Calculated properties

## Sn knocked out of Ge at +1.5% strain
PBEsol Born-Oppenheimer dynamics with relativistic knock-on kinematics results
least electron energy that displaces: 338 keV